* Cr₂FeIr (space group Immm): r2SCAN sizes of spin moments (with spin-orbit coupling, Cr) 2.74 μB, sizes of spin moments (with spin-orbit coupling, Fe) 2.91 μB, sizes of spin moments (with spin-orbit coupling, Ir) 0.25 μB